crystal & symmetry & case & method & remark & result \\
\hline
AgZrSi2O7 & C2 & - & DFT (r2SCAN) & - & slope of Eg versus pressure 12.1 meV/GPa; computed slope of Eg versus the natural logarithm of volume -1.85 eV; computed derivative of the smallest direct gap with respect to ln V -1.74 eV; slope of ln(magnetic moment) vs. ln(volume) -0.11; incompressibility K 153 GPa \\
A15 Nb₃Sn & Pm3̄n & -3% biaxial strain in the (110) plane & DFT (r2SCAN) & - & strain-induced change in total energy 20.41 meV per atom; average in-plane stress (σxx + σyy)/2 (tensile > 0) -7.721 GPa \\
copper mercury oxide (Cu₂HgO₄) & I4₁/a & oxygen self-interstitial (Oᵢ), in equilibrium with the phases into which the crystal would decompose & r2SCAN with HSE06 band edges & further charges may be stable & formation energy E_f of the defect with charge 0 for a Fermi level at the top of the valence band 1.89 eV \\
AgN₇P₄ & Pmn2₁ & - & r2SCAN shifted to the HSE06 gap & - & real part of the refractive index for E ∥ a at 589 nm 2.09; refractive index nb at 589 nm 2.05; refractive index nc at 589 nm 2.05 \\
Zr-In-Sn compound ZrInSn & Cmcm & neutral zirconium-site vacancy (V_Zr), 36-atom cell, from the pure elements & hybrid DFT (HSE06) & doubtful: it includes the strain energy of another functional's geometry & defect formation energy 2.1 eV \\
FeRhPdGa & F-43m & - & DFT (PBEsol) & - & magnetic moment 0.8 μ_B/atom \\
yttrium iodide (YI₃) & R3̄ & p-type transport & r2SCAN+SOC & - & maximum power factor per unit relaxation time (PF/τ) at 300 K 6.7 ×10¹⁰ W/(m K² s); maximum power factor per unit relaxation time (PF/τ) at 600 K 17 ×10¹⁰ W/(m K² s); maximum power factor per unit relaxation time (PF/τ) at 900 K 23 ×10¹⁰ W/(m K² s) \\
As₂Be₂SiTe & I4̄m2 & temperature: 300 & r2SCAN+rVV10 & - & κL along the highest-κ direction at 300 K (r2SCAN, BTE) 94.07 W/mK; isotopically pure average lattice thermal conductivity at 300 K (r2SCAN, BTE) 95.28 W/mK; four-phonon scattering rate of heat-carrying phonons normalized to their total rate at 300 K (Boltzmann equation, r2SCAN functional) 11.9 %; r2SCAN BTE mean free path Λ50 at 50% thermal conductivity accumulation at 300 K 225.2 nm; κL along a at 300 K (BTE, r2SCAN) 94.07 W/mK; r2SCAN lattice thermal conductivity κL in the b direction at 300 K from the phonon Boltzmann equation 94.07 W/mK \\
zinc oxide (ZnO) & - & migration of the manganese interstitial, wurtzite, q=+2, unpaired electrons: 5 & RPA+ on HSE06's orbitals & this method missed its lab check & migration barrier in all three dimensions 0.75 eV \\
brannerite-type MgO₆V₂ & - & - & DFT (r2SCAN) & - & mass density 3.66 g/cc; decomposition energy ΔEd (compound minus competing phases) 13 meV per atom; cohesive energy 5.77 eV per atom \\
potassium silver hafnium chloride (KAg₂HfCl₈) & P1̄ & - & r2SCAN+rVV10 & - & mean Bader effective charge QB of K 0.88 e; mean Bader effective charge QB of Ag 0.71 e; mean Bader effective charge QB of Hf 2.49 e; mean Bader effective charge QB of Cl -0.60 e \\
AsGaSZn & R3m & gallium-site magnesium (Mg_Ga), in the growth that favours it most & r2SCAN with HSE06 band edges & - & formation energy E_f of the defect with charge 0 for a Fermi level at the top of the valence band 1.73 eV; formation energy E_f of the defect with charge -1 for a Fermi level at the top of the valence band 1.77 eV \\
PbSe₁₋ₓPoₓ (x = 0.257) & Fm3̄m & random-alloy phase & r2SCAN+rVV10 & - & cell volume per atom 31 Å³/atom \\
BiCu2O2(AsO4) & Pnma & - & DFT (r2SCAN) & - & mh* (∥ b) 2.5 m0; m*h,∥c 4.4 m0; effective hole mass parallel to a 6.9 m0 \\
tetragonal Ni₂B (110) deposited on hexagonal NbB₂ (0001), fit 2 & - & - & r2SCAN+rVV10 & - & work of separation (WoS) 5.08 J/m^2; shortest interatomic distance across the interface 2.38 Å; CPD 0.272 eV \\
Br₂Cl₂CrRb₂ & Cmce & - & r2SCAN+SOC & - & orbital moment μL of Br for spins parallel to the c axis 0.002 μ_B; Br orbital moment for magnetization along the b axis 0.002 μ_B \\
Y-Ir compound YIr₃ & R3̄m & - & DFT (r2SCAN) & - & cell volume per atom 18 Å³/atom \\
barium magnesium oxide (BaMg₃O₄) & Pm3̄m & - & RPA@r2SCAN & - & formation energy per atom -2.3 eV per atom \\
Y-Pt-Zn compound Y₂PtZn₂ & C2/m & - & DFT (r2SCAN) & - & bandwidth of hyperbolic dispersion 0.00 eV; absorptive part ε2 of the interband dielectric function averaged from 800 to 2500 nm 39 \\
ruthenium molybdenum sulfide (RuMo₂S₄) & P1̄ & - & DFT (r2SCAN) & - & me* (7° from [001]) 0.29 m0; electron effective mass along a direction 9° from [100] 0.95 m0; effective mass of electrons (9° from the normal to the a–c plane) 3.3 m0 \\
CNNb₄ & C2/m & - & DFT (r2SCAN) & - & interband ε2 at 0.5 eV 27; interband ε2 at 0.75 eV 25; interband ε2 at 1 eV 31; interband ε2 at 1.25 eV 29; interband ε2 at 1.5 eV 26; interband ε2 at 2 eV 21 \\
Cd₂GeSe₂Sn₂Te₃ & R3m & - & DFT (r2SCAN) & - & incompressibility 39 GPa \\
yttrium tantalum nitride (YTa₂N₄) & Pnma & - & DFT (r2SCAN) & - & cell volume per atom 12 Å³/atom \\
copper titanium sulfide (Cu₃TiS₄) & P4̄3m & - & DFT (r2SCAN) & - & R(450 nm) 47 %; R(550 nm) 31 %; R(633 nm) 38 %; R(650 nm) 37 % \\